DFT results

With r²SCAN, we obtain for RhLiO3 (R3c, #161) a unit cell volume (hexagonal axes, Z = 6) of 287.1 Å³. With GGA-PBEsol, we obtain for fcc Ca (Fm-3m) a conventional cell volume of 162.4 Å³ and a number of atoms in the cell of 4. With r²SCAN, we obtain for Mg2Ge3O8 (C2/m, #12) a cell volume of 268.8 Å³, a number of atoms in the cell of 26 and a volume per atom of 10.34 Å³. Calculations on SrPd2AsP3 (Imm2) with GGA-PBEsol yield a cell volume (Z = 2) of 277.8 Å³ and a volume per atom of 19.85 Å³. Calculations on Al3PSb2 (P3m1, #156) with GGA-PBEsol yield a conventional cell volume of 312.6 Å³ and a number of atoms in the cell of 12. Calculations on ordered Mg0.6Hg0.4BeF4 (Fddd, #70) with r²SCAN yield a volume of the conventional unit cell (240 atoms) of 2578 Å³. With GGA-PBEsol, we obtain for MoSc2 (P4/nmm, #129) a cell volume (6 atoms) of 122.5 Å³. With r²SCAN, we obtain for CaMg2Pd4 (I4/mmm) a unit-cell volume (Z = 2) of 248.6 Å³.